CaN2 (I4/mmm) by PBEsol, harmonic, at constant volume => harmonic heat capacity at 298 K by PBEsol 58.8 J/(mol K)
LiPd2Sb (#225), element: Sb by PBEsol, harmonic, at constant volume => harmonic heat capacity at 298 K by PBEsol 92.8 J/(mol K)
OsBeGe (#107), element: Ge by PBEsol, harmonic, at constant volume => harmonic heat capacity at 298 K by PBEsol 63.9 J/(mol K)
ZrTc2 (#227) by PBEsol, harmonic, at constant volume => harmonic heat capacity at 298 K by PBEsol 71.4 J/(mol K)
PaUCo2 (#17) by PBEsol, harmonic, at constant volume => harmonic heat capacity at 298 K by PBEsol 95.6 J/(mol K)
BaAgCu3Se3 (#63), element: Cu by PBEsol, harmonic, at constant volume => harmonic heat capacity at 298 K by PBEsol 192.8 J/(mol K)
BaRe2P2 (#139) by PBEsol, harmonic, at constant volume => harmonic heat capacity at 298 K by PBEsol 113.0 J/(mol K)
CsPaO3 (#227) by PBEsol, harmonic, at constant volume => harmonic heat capacity at 298 K by PBEsol 108.5 J/(mol K)
LaRhGe (I41md) by PBEsol, harmonic, at constant volume => harmonic heat capacity at 298 K by PBEsol 72.0 J/(mol K)
LiCoNbSe4 (R3m) by PBEsol, harmonic, at constant volume => harmonic heat capacity at 298 K by PBEsol 162.4 J/(mol K)
Ba2SrAg3P3 (#189), element: Sr by PBEsol, harmonic, at constant volume => harmonic heat capacity at 298 K by PBEsol 214.2 J/(mol K)
Mg2NiPdSb2 (P-4m2) by PBEsol, harmonic, at constant volume => harmonic heat capacity at 298 K by PBEsol 141.0 J/(mol K)
Lu2CdTiO6 (#146) by PBEsol, harmonic, at constant volume => harmonic heat capacity at 298 K by PBEsol 200 J/(mol K)
ordered AgTe1.5Se0.5 (#164) by PBEsol, harmonic, at constant volume => harmonic heat capacity at 298 K by PBEsol 73.5 J/(mol K)
CaCo2Si2 (#139) by PBEsol, harmonic, at constant volume => harmonic heat capacity at 298 K by PBEsol 107.5 J/(mol K)
YbO (Fm-3m) by PBEsol, harmonic, at constant volume => harmonic heat capacity at 298 K by PBEsol 43.8 J/(mol K)